Within r²SCAN, Al1 Au1 in P-6m2 is found to have a lattice parameter along the a axis of 3.913 angstrom and a c lattice constant of 2.802 angstrom.
Be1 H1 Sb1 Sr1 in P3m1 (-1.5% [0001] uniaxial strain) was studied in HSE, where its lattice parameter along the a axis equals 4.233 angstrom, its c lattice constant equals 4.845 angstrom, its volumetric mass density equals 4.846 g/cc, its average nearest-neighbor distance ⟨d_NN⟩ equals 1.978 angstrom, its shortest Sr–X distance (X in the first shell) equals 2.489 angstrom and its longest Sr bond length in the first coordination shell equals 2.489 angstrom.